Simulation summary

1. La8ZnAl2 (space group Immm): DFT-r2SCAN volume 31 Å³/atom
2. o-SiP, substitutional As on the P site (AsP), Wyckoff position 4a at (0, 0.0, 0.64), chemical potentials most favourable to the defect: r2SCAN+rVV10 with HSE06 band edges formation energy with Fermi level at valence band top (charge 0) -0.01 eV